{"formula": "intermetallic MoIr3", "sg": "P63/mmc", "xc": "GGA-PBEsol", "volume of the unit cell (Z = 2) [Å³]": 113.7}
{"formula": "NbSO", "sg": "Pm", "xc": "rVV10", "volume of the unit cell [Å³]": 102.8, "number of formula units Z": 2}
{"formula": "CdMgSi2P4", "sg": "I-4", "xc": "HSE", "volume of the unit cell (16 atoms) [Å³]": 336.3, "volume per atom [Å³]": 21.02}
{"formula": "C12H16Br2CuN4O4", "sg": "P21/c", "xc": "r2SCAN+rVV10", "volume of the unit cell [Å³]": 815.1, "number of formula units Z": 2, "volume per atom [Å³]": 10.45}
{"formula": "C6ON4Se4", "sg": "Cm", "xc": "HSE06+D3", "volume of the unit cell (30 atoms) [Å³]": 468.6}
{"formula": "PoCl2", "sg": "Fm-3m", "xc": "HSE", "volume of the unit cell [Å³]": 340.0, "number of formula units Z": 4, "volume per atom [Å³]": 28.33}
{"formula": "NbSe2Cl2", "sg": "C2/m", "xc": "r²SCAN", "volume of the unit cell (20 atoms) [Å³]": 499.4, "volume per atom [Å³]": 24.97}
{"formula": "Bi2SeSCl2", "sg": "Pmc21", "xc": "PBE+D3(BJ)", "volume of the unit cell [Å³]": 318.6, "number of formula units Z": 2, "volume per atom [Å³]": 26.55}
{"formula": "Zn4S2SeTe", "sg": "P-4m2", "xc": "r²SCAN", "volume of the unit cell [Å³]": 179.6, "number of formula units Z": 1}
{"formula": "platinum ruthenium nickel silicide (Pt2RuNiSi4)", "sg": "Pm", "xc": "BLYP", "volume of the unit cell [Å³]": 121.6, "number of atoms in the cell": 8}
{"formula": "InOCl", "sg": "Pmmn", "xc": "PBE+D3(BJ)", "volume of the unit cell (6 atoms) [Å³]": 118.1, "volume per atom [Å³]": 19.68}
{"formula": "ZnCd2Cu4Ni3Hf2", "sg": "Cmc21", "xc": "r2SCAN+rVV10", "volume of the unit cell (Z = 4) [Å³]": 660.5}
{"formula": "lithium calcium manganese oxide (Li2CaMn3O8)", "sg": "R-3m", "xc": "r²SCAN", "volume of the unit cell (hexagonal axes) [Å³]": 473.9, "number of atoms in the cell": 42, "volume per atom [Å³]": 11.28}
{"formula": "HP-clinoenstatite MgSiO3", "xc": "r²SCAN", "volume of the unit cell [Å³]": 403.8, "number of formula units Z": 8}
{"formula": "Zn4Te3Se", "sg": "Pm-3m", "xc": "SevenNet-0 (machine-learned potential)", "volume of the unit cell [Å³]": 182.4, "number of atoms in the cell": 8}
{"formula": "Ca3ScSi8", "sg": "P-4m2", "xc": "r²SCAN", "volume of the unit cell (12 atoms) [Å³]": 237.2, "volume per atom [Å³]": 19.77}